CdBiSbO6 [P42nm, no. 102] | r2SCAN+rVV10 | cell volume V (18 atoms): 233.1 Å³